Simulation summary

DFT-r2SCAN gives low-temperature LaIr2Si2 (remark: metallic, and in good metals electrons carry most of the heat) a bulk modulus divided by modulus of rigidity of 1.44, a longitudinal elastic wave velocity (vl) of 5.25 km/s, a sound velocity vT (shear mode) of 3.15 km/s, an average speed of sound of 3.49 km/s, a Debye temperature of 399 K and a κ_min of 0.95 W/m-K.
DFT-r2SCAN gives La5Pb3As in P6_3/mcm (remark: metallic, and in good metals electrons carry most of the heat) a bulk modulus divided by modulus of rigidity of 1.77, a longitudinal elastic wave velocity (vl) of 3.42 km/s, a sound velocity vT (shear mode) of 1.94 km/s, an average speed of sound of 2.16 km/s, a Debye temperature of 199 K and a κ_min of 0.39 W/m-K.
r²SCAN+rVV10 gives RbAg2AuS2 in C2/m a bulk modulus divided by modulus of rigidity of 1.92, a longitudinal elastic wave velocity (vl) of 2.34 km/s, a sound velocity vT (shear mode) of 1.29 km/s, an average speed of sound of 1.44 km/s, a Debye temperature of 144 K and a κ_min of 0.31 W/m-K.
DFT-r2SCAN predicts that Hf5Fe4Pd in P4/mmm (remark: metallic, and in good metals electrons carry most of the heat) has a bulk modulus divided by modulus of rigidity of 2.25, a longitudinal elastic wave velocity (vl) of 4.40 km/s, a sound velocity vT (shear mode) of 2.32 km/s, an average speed of sound of 2.60 km/s, a Debye temperature of 306 K and a κ_min of 0.79 W/m-K.